Simulation summary

With PET-OMAD-S (machine-learned potential), we obtain for NiCu2 (space group I4/mmm) a volume of the unit cell of 65.49 Å³, a number of atoms in the cell of 6 and a volume per atom of 10.91 Å³.

Calculations on trigonal Hg2SeTe (space group P3m1) with r²SCAN yield a volume of the unit cell of 130.6 Å³, a number of formula units Z of 1 and a volume per atom of 32.66 Å³.

Calculations on orthorhombic Mn3Pd7 (space group Cmmm) with r²SCAN yield a volume of the unit cell (20 atoms) of 296.8 Å³.

With r²SCAN, we obtain for orthorhombic Rb2MgI3Cl (space group Immm) a volume of the unit cell (Z = 2) of 544.9 Å³.

Calculations on trigonal NbTiMo4 (space group P3m1) with GGA-PBEsol yield a volume of the unit cell (Z = 1) of 93.57 Å³.

Calculations on tetragonal MgZnSe2 (space group P-4m2) with LDA yield a volume of the unit cell of 96.13 Å³ and a number of formula units Z of 1.

Calculations on trigonal SnSi5 (space group P3m1) with PET-OMat-S (machine-learned potential) yield a volume of the unit cell (12 atoms) of 272.4 Å³.

Calculations on cubic TaNbCo4 (space group F-43m) with GGA-PBE yield a volume of the unit cell of 303.4 Å³ and a number of formula units Z of 4.

With MACE-MPA-0 (machine-learned potential), we obtain for tetragonal In3As2Sb (space group I-4m2) a volume of the unit cell (Z = 2) of 382.1 Å³.

With r²SCAN, we obtain for trigonal CsInTe (space group P3m1) a volume of the unit cell (3 atoms) of 135.1 Å³.

With r²SCAN, we obtain for cubic BaPtP (space group P213) a volume of the unit cell (12 atoms) of 283.3 Å³.

Calculations on trigonal In5GaN6 (space group P31m) with PET-OMat-S (machine-learned potential) yield a volume of the unit cell (Z = 1) of 183.4 Å³ and a volume per atom of 15.28 Å³.